{"compound": "V2PtS2Se4", "space_group": "P3m1", "method": "rVV10", "volume [Å3/atom]": 20.6}